First-principles data

r²SCAN gives the (001) face of YSc2S4 (yttrium scandium sulfide) (space group No. 63) a surface energy per unit area of 0.7 J/m². r2SCAN+rVV10 predicts that Rb3TlNp2Te6 (rubidium thallium neptunium telluride) (space group No. 12) has a saturation magnetization of 0.15 T and a spin polarization ratio at the Fermi level of 16 %. r²SCAN gives the V-Rh-Pd compound V2RhPd (space group No. 123) an average partial charge on vanadium by Bader partitioning of 0.99 e, an average partial charge on rhodium by Bader partitioning of -1.00 e and an average partial charge on palladium by Bader partitioning of -0.99 e. HSE06 predicts that C in place of Ge at the interface of NiGe(101) on Ge(111) (1.79×10¹⁴ per cm²) (remark: another sort of site lies lower; a lone dopant may differ; an idealized interface; the same calculation in r2SCAN failed its lab check) has an energy of segregation from the germanium interior to the interface of -0.42 eV, an impurity segregation energy (interface minus bulk NiGe) of -1.10 eV and a partition energy ΔE_part (NiGe − Ge) of 0.68 eV. r²SCAN gives Cu3TaO4 (space group I-4) a D_calc of 6.95 g/cm^3, a signed distance to the hull of all other phases (positive above) of 38 meV per atom and an E_coh of 5.48 eV atom⁻¹. HSE06 gives conduction electrons in double perovskite Ba2HoO6Sb a thermopower at 300 K for a doping level of 1e+18 cm⁻³ of -367 uV/K, a thermopower at 300 K for a doping level of 1e+19 cm⁻³ of -180 uV/K and a thermopower at 300 K for a doping level of 1e+20 cm⁻³ of -53 uV/K. r2SCAN+rVV10 predicts that La0.49Ti0.23Zr0.16Sc0.12O1.695 glass (remark: a learned potential made the glass; this method failed its lab check; its conductivities tend to be low) has a kAF (T = 600 K) of 0.948 W/mK. r2SCAN+rVV10 predicts that CdHK2S4Sb (space group No. 2) has an E_above_hull of 0.0 meV per atom, an E_coh of 3.17 eV atom⁻¹, a D_calc of 3.20 g/cm^3 and a DFT+SOC formation energy of -0.875 eV atom⁻¹. r²SCAN predicts that K2Mo4O13 (space group P-1) has a B0 of 30 GPa. r2SCAN+D4 predicts that the Sc-Ir compound Sc4Ir3 (space group No. 166) has a ΔHf of -1.0 eV atom⁻¹. HSE06 predicts that Ba4AuSe3 (barium gold selenide) (space group No. 221) has a size of the largest magnetic moment inside any gold atomic sphere of 0.12 Bohr magnetons. r²SCAN gives the Ru-Pt-Al compound Ru3PtAl4 (space group No. 47) (remark: without LO-TO splitting) a top zone-centre optical mode of 355 cm-1. r2SCAN+rVV10 gives NaTlAc2Te4 (sodium thallium actinium telluride) (space group No. 10) an average volume per atom of 38 A^3/atom. MACE-MPA-0 (machine-learned potential) gives Co2Cu4AgTi (space group Pmm2) (remark: without LO-TO splitting) a top zone-centre optical mode of 234 cm-1. HSE06 + spin-orbit coupling predicts that holes in Cs2Te3 (space group Cmc21) has a thermopower at 900 K for a doping level of 1e+18 cm⁻³ of 147 uV/K, a thermopower at 900 K for a doping level of 1e+19 cm⁻³ of 543 uV/K, a thermopower at 900 K for a doping level of 1e+20 cm⁻³ of 356 uV/K and a thermopower at 900 K for a doping level of 1e+21 cm⁻³ of 156 uV/K. r2SCAN+rVV10 gives BaCaLa2Se4 (barium calcium lanthanum selenide) (space group No. 10) a lightness (L*) of 38, a CIELAB red-green coordinate a* of 8, a CIELAB b* of -1 and a colour coordinate C* (CIELAB) of 9. r²SCAN predicts that the Hf-Zn-Al compound Hf6ZnAl (space group No. 123) has a spectral reflectance R(λ) at 450 nm of 56 %, a spectral reflectance R(λ) at 550 nm of 60 %, a spectral reflectance R(λ) at 633 nm of 59 % and a spectral reflectance R(λ) at 650 nm of 60 %. a fit to the RPA's screening (on r2SCAN's bands) gives Cu2GeSeS2 (space group Cc) an inverse screening length μ of 1.25 Å⁻¹. r2SCAN+U gives CoAs2Te2O10 (space group P-1) an elastic constant C11 of 224 GPa, an elastic constant C12 of 65.1 GPa, an elastic constant C13 of 77.9 GPa, an elastic constant C22 of 213 GPa, an elastic constant C23 of 69.4 GPa and an elastic constant C33 of 243 GPa. GGA-PBEsol predicts that Al2ScGaN4 (aluminum scandium gallium nitride) (space group No. 160) has a lowest optical-branch frequency at the BZ center (negative for an imaginary mode) of 130.9 cm-1, a ⟨ε∞⟩ of 7.285, an average lattice thermal conductivity at 300 K of 10.67 W/mK, a phonon thermal conductivity perpendicular to the c-axis at 300 K of 12.75 W/mK, a directionally averaged lattice thermal conductivity at 300 K without isotope scattering of 10.71 W/mK and a polarization-averaged long-wavelength refractive index of 2.699. GGA-PBEsol predicts that a neutral O monovacancy (next to 2 Ga and 4 Mg) in Mg6CuGaO8 (magnesium copper gallium oxide) (space group No. 123) (32-atom cell) has a density of states N(E) averaged over approximately EF ± 0.4 eV of 0.087 states/eV per atom. r2SCAN+rVV10 predicts that monoclinic As2Se3(010) with a face-centered cubic Ag(110) overlayer, fit 2 has a shortest interatomic distance across the interface of 2.59 Å and an interface dipole potential step ΔV of -0.227 eV. r2SCAN+rVV10 with HSE06 band edges gives the trigonal Sb2Te(0001)/hexagonal WSe2(0001) interface (remark: this method failed a lab check: a barrier's change between two metals on one substrate) an n-type Schottky barrier of 0.611 eV and a p-type Schottky barrier of 0.805 eV. r²SCAN gives LaAu4Sb (space group F-43m) a total DOS at the Fermi energy calculated with SOC of 0.18 per eV per atom. r²SCAN gives the 99Ru Mössbauer spectrum of ScRu2Al10 (space group Cmcm) an isomer shift (IS) at the Ru site relative to Ru metal of -0.32 mm/s, a Mössbauer quadrupole coupling of ruthenium of -0.13 mm/s, a Vzz(Ru) of -1.65 ×10²¹ V/m² and an asymmetry parameter of the electric field gradient at Ru of 0.49. r²SCAN predicts that Li4AgCl6 (space group Cc) has a ΔHf of -1.6 eV atom⁻¹. r²SCAN predicts that CaYZn4 (space group Imm2) (wavelength: 633, thickness: 10) has a lowest principal plasma energy of 3.95 eV, a median-to-maximum ratio of the plasma frequencies along the three principal axes of 0.85, a R at 633 nm of 71 %, a −Re(ε)/Im(ε) at a wavelength of 633 nm of 0.94, a color coordinate L* of 83 and a CIE a* of 5. r²SCAN predicts that Ti3WC4 (titanium tungsten carbide) (space group No. 139) has a shortest Ti–C distance of 2.15 Å and a shortest W–C distance of 2.16 Å. r2SCAN+U gives the (11-20) face of InCrF6 (indium chromium fluoride) (space group No. 148) (top layer F, then F and F) a surface energy per unit area of 1.0 J/m². PET-OMat-S (machine-learned potential) gives the Ni-Ag-Cu-Al compound NiAg2Cu2Al5 (space group No. 8) (remark: without LO-TO splitting) a top zone-centre optical mode of 355 cm-1. r²SCAN predicts that Al5V5O20·H2O (space group No. 1) has a B0 of 14 GPa. rVV10 predicts that CaVMnP2 (calcium vanadium manganese phosphide) (space group No. 119) (remark: doubtful: it relaxed to a cell whose proportions differ from the given one's by over 8%) has a lowest optical-branch frequency at the BZ center (negative for an imaginary mode) of 131.9 cm-1.